With r2SCAN+rVV10, we obtain for the (100) surface plane of PN₉S [P2₁/c, monoclinic] a surface IP of 6.9 eV.

Calculations on Fm-3m TiN(100) on I4122 CdAs2(110) with r2SCAN+rVV10 with HSE06 band edges (remark: this method failed a lab check: a barrier's change between two metals on one substrate) yield a Schottky barrier to the conduction band of 0.115 eV and a Schottky barrier to the valence band of 0.795 eV.

Calculations on Hf2CuGe [P21/m] with r2SCAN meta-GGA yield a wavelength of the reflectance dip of 430 nm and a reflectance R(λ_dip) of 34 %.

With r2SCAN meta-GGA, we obtain for Sr₂YCu₂NiO₇ [Ima2, orthorhombic] a Néel temperature of 269 K, a magnetic ordering temperature in the mean-field approximation of 405 K, a magnon bandwidth of 445 meV, a maximum magnon propagation speed of 42 km s⁻¹ and a magnon velocity (minimum) of 23 km s⁻¹.

With r2SCAN meta-GGA, we obtain for the (001) surface plane of K₄ThMo₄O₁₆ [I4₁/a, tetragonal] (top layer 2 O, then 2 O and 4 O, from the bulk band edges) a surface IP of 7.7 eV.

Calculations on Ag₂MnAlTe₄ [I-4, tetragonal] (absolute temperature 300 K) with r2SCAN+rVV10 (remark: metallic, and in good metals electrons carry most of the heat; the lattice part leaves out scattering by electrons, so may be too high) yield a κ_lat of 1.7 W/mK, a phonon thermal conductivity of the isotopically pure crystal of 1.7 W/mK, a κ_ph with boundary scattering for 100 nm grains of 1.0 W/mK, a phononic thermal diffusivity of 1.3 mm²/s, a constant-volume heat capacity of 1.31 MJ/(m³ K) and a specific-heat-weighted anharmonic phonon linewidth in percent of frequency of 2.8.

With HSE06 hybrid DFT, we obtain for the (11-20) surface plane of RhTe₆Br₃ [R-3c, rhombohedral] (top layer Br, then Te₂Br₂, from the bulk band edges) a surface IP of 6.3 eV.

Calculations on CuTe(001) on B₆O(10-11) with r2SCAN+rVV10 yield a shortest interatomic distance across the interface of 2.26 angstrom and an interfacial dipole energy of -0.782 eV.